Calculated properties

According to WC, TaMoCo3Cu [R3m] (remark: doubtful: the result may owe much to the strain of another method's geometry) has a DOS near E_F (about ±0.2 eV) of 1.635 states/eV per atom, a spin polarisation near the Fermi level of -30.76 % and a largest atomic spin magnetic moment of 0.998 Bohr magnetons.

At the MVS level, InPd6Te [P4/mmm] (uniaxial [110] strain of +2%, laterally clamped) shows a DOS near E_F (about ±0.2 eV) of 0.440 states/eV per atom.

At the r2SCAN level, MoPd4 [I4/m] (under biaxial strain of +3% in the (001) plane) shows a DOS near E_F (about ±0.2 eV) of 0.764 states/eV per atom, an elastic strain energy of 16.09 meV atom⁻¹ and a mean in-plane stress (negative in compression) of 5.415 GPa.

According to r2SCAN+rVV10, TiNiCuAl [F-43m] (under biaxial strain of +0.5% in the (001) plane) has a DOS near E_F (about ±0.2 eV) of 0.479 states/eV per atom, a mean carrier speed at the Fermi energy of 3.292 10⁵ m/s, an elastic strain energy of 0.369 meV atom⁻¹ and a mean in-plane stress (negative in compression) of 0.899 GPa.

According to r2SCAN+SOC, Co2NiCdN [P4/mmm] (at the lattice parameters of Co2NiZnN) has a DOS near E_F (about ±0.2 eV) of 0.502 states/eV per atom, a largest atomic spin magnetic moment of 1.346 Bohr magnetons and a largest magnitude of the atomic orbital moment μ_L of 0.021 Bohr magnetons.

According to r2SCAN, TaSiC2 [R3m] has a DOS near E_F (about ±0.2 eV) of 0.362 states/eV per atom and a mean carrier speed at the Fermi energy of 3.748 10⁵ m/s.

At the HSE06 level, HfNbN2 [P63/mmc] (on the lattice of HfZrN2) (remark: doubtful) shows a DOS near E_F (about ±0.2 eV) of 0.470 states/eV per atom.

According to PBEsol, PtS [Fm-3m] has a DOS near E_F (about ±0.2 eV) of 0.470 states/eV per atom, a mean carrier speed at the Fermi energy of 10.74 10⁵ m/s and a ΔE relative to P42/mmc of 411.6 meV atom⁻¹.

At the EV93 level, Ti2Nb2MoNi [P4mm] shows a DOS near E_F (about ±0.2 eV) of 1.083 states/eV per atom.

According to PBEsol, a (110) slab of La2RhSn4 [Amm2] (film 6.5 angstroms in thickness) has a DOS near E_F (about ±0.2 eV) of 0.483 states/eV per atom.

At the r2SCAN+rVV10+SOC level, Mg3IrAu2 [P4/mmm] shows a DOS near E_F (about ±0.2 eV) of 0.294 states/eV per atom.

According to OFR2, NbRh2Al3 [P4/mmm] (under biaxial strain of +1% in the (001) plane) has a DOS near E_F (about ±0.2 eV) of 0.390 states/eV per atom, an elastic strain energy of 2.297 meV atom⁻¹ and a mean in-plane stress (negative in compression) of 2.677 GPa.

At the SOGGA level, Na3AgTe [P63/m] (remark: doubtful) shows a DOS near E_F (about ±0.2 eV) of 0.209 states/eV per atom.

According to PBEsol, CaMgBi [I4/mmm] has a DOS near E_F (about ±0.2 eV) of 0.244 states/eV per atom, a shear modulus (VRH average) of 25.62 GPa, a polycrystalline Young's modulus (Hill) of 63.57 GPa, an elastic stiffness coefficient c11 of 75.99 GPa, an elastic stiffness coefficient c12 of 34.87 GPa and an elastic stiffness coefficient c13 of 15.48 GPa.

According to HSE06, a (100) slab of SrHfPt [P4/nmm] (film 4.7 angstroms in thickness) has a DOS near E_F (about ±0.2 eV) of 0.509 states/eV per atom.

At the HSE12s level, Ag2CuGeS4 [I-4] shows a DOS near E_F (about ±0.2 eV) of 0.687 states/eV per atom.